Ir3Ga3P4 (space group Im-3m, #229) was studied in r²SCAN, where its cell volume V equals 608.4 Å³ and its number of atoms in the cell equals 40.
Within r²SCAN+rVV10, YIr3 (space group C2/m, #12) is found to have a cell volume V of 416.8 Å³ and a number of atoms in the cell of 24.